* Cs2LiNF6 (Fm-3m), at 9 GPa: G0W0+BSE lowest direct exciton binding energy 2.186 eV, energy of the lowest optically active exciton 3.722 eV, n$_{BSE}$(589 nm) 1.875
* trigonal TiCsO$_6$Cl (P312): HSE06+BSE lowest direct exciton binding energy 1.102 eV
* trigonal HfSrN$_2$O$_8$ (P$\bar{3}$): HSE06+BSE lowest direct exciton binding energy 1.369 eV, energy of the lowest optically active exciton 4.776 eV, onset energy of strong light absorption (abs. coeff. 10/μm) 4.709 eV, optical reflectivity at a wavelength of 589 nm 9.824 %, n(589 nm) 1.913
* tetragonal TiCaO$_3$ perovskite, +2.4% uniaxial strain along [100], other dimensions held: G0W0+BSE lowest direct exciton binding energy 0.484 eV, n$_{BSE}$(589 nm) 2.452; vs lab value: unstrained TiCaO3 (Pnma): refractive index = 2.35 (average over directions)
* LuF3 (Pm-3m), started as R-3c: HSE06+BSE (remark: doubtful) lowest direct exciton binding energy 4.141 eV, energy of the lowest optically active exciton 5.107 eV, n$_{BSE}$(589 nm) 1.504; vs lab value: LuF3 (Pnma): refractive index = 1.525 (at 589 nm)
* monoclinic BaSiS$_3$ (C2/m): HSE06+BSE lowest direct exciton binding energy 0.608 eV, n$_{BSE}$(589 nm) 2.352
* Cs2SiCl6 (Fm-3m): evGW+BSE lowest direct exciton binding energy 1.836 eV, energy of the lowest optically active exciton 6.211 eV, n$_{BSE}$(589 nm) 1.624
* NaKCl2 (R-3m): HSE06+BSE lowest direct exciton binding energy 1.011 eV, energy of the lowest optically active exciton 5.360 eV, n$_{BSE}$(589 nm) 1.732
* orthorhombic CdBa$_2$F$_6$ (Immm): HSE06+BSE lowest direct exciton binding energy 1.439 eV, energy of the lowest optically active exciton 5.713 eV, n$_{BSE}$(589 nm) 1.612
* MoO$_3$-II, -1.5% uniaxial strain along [100]: HSE06+BSE lowest direct exciton binding energy 0.778 eV, energy of the lowest optically active exciton 3.013 eV, n$_{BSE}$(589 nm) 2.556; vs lab value: unstrained MoO3 (Pnma): refractive index = 2.3
* 2H-CuYO$_2$, at 5 GPa: HSE06+BSE lowest direct exciton binding energy 0.854 eV, n$_{BSE}$(589 nm) 2.381
* tetragonal NbF$_5$ (P4/n): HSE06+BSE lowest direct exciton binding energy 3.687 eV, energy of the lowest optically active exciton 4.767 eV, n$_{BSE}$(589 nm) 1.618
* C8H20AuF6N4P (C2/m): HSE06+BSE lowest direct exciton binding energy 1.502 eV, energy of the lowest optically active exciton 3.333 eV, n$_{BSE}$(589 nm) 1.683
* InVO4 (Cmcm), +1.5% biaxial strain in the (100) plane: HSE06+BSE lowest direct exciton binding energy 1.098 eV, energy of the lowest optically active exciton 3.785 eV, n$_{BSE}$(589 nm) 2.094
* tetragonal BeCN$_2$ (I$\bar{4}$m2), +4.5% biaxial strain in the (001) plane, other dimensions held: HSE06+BSE lowest direct exciton binding energy 1.144 eV, n$_{BSE}$(589 nm) 1.975
* K2MgBr2Cl2 (I4/mmm): HSE06+BSE lowest direct exciton binding energy 0.767 eV, energy of the lowest optically active exciton 4.918 eV, n$_{BSE}$(589 nm) 1.827
* rhombohedral COS (R3m): HSE06+BSE lowest direct exciton binding energy 4.187 eV, energy of the lowest optically active exciton 4.902 eV
* tetragonal Cs$_2$TeO$_2$F$_4$ (I4/mmm), at 2 GPa: HSE06+BSE lowest direct exciton binding energy 2.853 eV, energy of the lowest optically active exciton 3.084 eV
* rhombohedral TaKF$_6$ (R$\bar{3}$m), on the lattice of TlTaF6: G0W0+BSE lowest direct exciton binding energy 4.089 eV, energy of the lowest optically active exciton 8.094 eV, n$_{BSE}$(589 nm) 1.426
* tetragonal TaGaSr$_2$O$_6$ (I4/m): HSE06+BSE lowest direct exciton binding energy 1.043 eV, n$_{BSE}$(589 nm) 2.073
* trigonal BiLaO$_3$ (P$\bar{3}$m1): HSE06+BSE (remark: doubtful) lowest direct exciton binding energy 0.389 eV, n$_{BSE}$(589 nm) 2.537
* CO2 (Pna21): HSE06+BSE lowest direct exciton binding energy 1.691 eV, energy of the lowest optically active exciton 8.668 eV, n$_{BSE}$(589 nm) 1.813; vs lab value: CO2 (solid, Pa-3): refractive index = 1.41 (at 589 nm)
* K5HF4 (R-3m): HSE06+BSE lowest direct exciton binding energy 1.851 eV, energy of the lowest optically active exciton 3.906 eV, n$_{BSE}$(589 nm) 1.561
* monoclinic SrCO$_3$ (C2/m): HSE06+BSE lowest direct exciton binding energy 2.152 eV, n$_{BSE}$(589 nm) 1.734; vs lab value: SrCO3 (Pnma): refractive index = 1.61 (at 589 nm)